Ba2Zn2B6O13 (P-1) was studied in r²SCAN, where its average volume of barium atoms by Bader partitioning equals 25.3 Å3, its average volume of zinc atoms by Bader partitioning equals 11.1 Å3, its average volume of boron atoms by Bader partitioning equals 1.4 Å3 and its average volume of oxygen atoms by Bader partitioning equals 15.3 Å3.

Within r²SCAN, lanthanum copper oxytelluride (P4/nmm) is found to have a number of electrons in occupied 5d states per La atom of 1.4, a mean energy of the filled lanthanum 5d states measured from the valence band edge of -4.33 eV, a number of electrons in occupied 4f states per La atom of 0.2, a mean energy of the filled lanthanum 4f states measured from the valence band edge of -3.32 eV, a number of electrons in occupied 3d states per Cu atom of 9.9 and a mean energy of the filled copper 3d states measured from the valence band edge of -2.46 eV.

Within r²SCAN, ThPt2 (I4/mmm) is found to have an unscreened plasma frequency of 5.13 eV, a Fermi velocity v_F (rms) of 8.44 ×10⁵ m/s, a product of electrical resistivity ρ and carrier mean free path λ of 16.0 ×10⁻¹⁶ Ω m², a minimum plasma frequency of 4.14 eV, a max. plasma freq. of 5.56 eV and a best-axis ρλ of 13.8 ×10⁻¹⁶ Ω m².

CdZn2Te3 (Cc) was studied in HSE06 + spin-orbit coupling, where its thermopower S (undoped, best-conducting direction, 900 K) equals -584 uV/K, its 900 K undoped thermopower along the axis of second-highest σ equals -584 uV/K and its Seebeck coefficient α without doping (third most conductive axis, T = 900 K) equals -573 uV/K.

Within r²SCAN, VW2Mo (Immm) is found to have an imaginary part of the interband dielectric function at 0.5 eV of 34, an imaginary part of the interband dielectric function at 0.75 eV of 32, an imaginary part of the interband dielectric function at 1 eV of 38, an imaginary part of the interband dielectric function at 1.25 eV of 38, an imaginary part of the interband dielectric function at 1.5 eV of 33 and an imaginary part of the interband dielectric function at 2 eV of 25.

Within r²SCAN, Sm6Co2In (Immm) is found to have a Sm 5d PDOS at E_F (states/eV/Sm atom) of 0.67, a Co 3d PDOS at E_F (states/eV/Co atom) of 0.45, an In 5s PDOS at E_F (states/eV/In atom) of 0.040 and an In 5p PDOS at E_F (states/eV/In atom) of 0.36.

Rh2GaAs (P2_1/c) was studied in r²SCAN, where its E_form equals -0.6 eV atom⁻¹.

ilmenite sodium metaantimonate (600 K) was studied in r²SCAN, where its phonon frequency below which 50% of the heat is carried equals 75 cm⁻¹ and its phonon frequency below which 90% of the heat is carried equals 174 cm⁻¹.

The (101) surface plane of Zr3Pd4Bi2Sb2 (I-42m) (terminated by Pd over ZrSb, from the bulk band edges) was studied in HSE, where its surface ionisation energy equals 4.3 eV.

Within r²SCAN+U, ZnCoAl4O8 (F-43m) is found to have an electric field gradient asymmetry η at the aluminum nucleus of 0.00, an Al quadrupolar coupling constant C_Q (absolute value) of 3.28 MHz and a highest NQR transition frequency for Al of 0.984 MHz.

BaYbSi4N7 (P6_3mc) was studied in r²SCAN and HSE06, where its clamped-ion dielectric permittivity ε(∞) equals 4.73, its refractive index equals 2.18, its optical anisotropy Δn equals 0.001, its normal-incidence reflectance below the band gap equals 0.137 and its optical polarizability equals 20.4 Å³ per formula unit.

indium sesquitelluride (Cc) was studied in r²SCAN + spin-orbit coupling (remark: The undoped crystal's own electrons and holes change the coefficient by 10 μV/K or more up to 10¹⁸ per cm³ at 900 K, and the second set's often at heavier doping and lower temperature too. Those values hang on the gap, and on giving electrons and holes the same relaxation time. r2SCAN usually makes a gap too narrow. HSE06 gives these bands a gap of 1.03 eV), where its undoped thermopower S at 600 K with relaxation time inversely proportional to the DOS equals -603 uV/K and its undoped thermopower S at 900 K with relaxation time inversely proportional to the DOS equals -393 uV/K.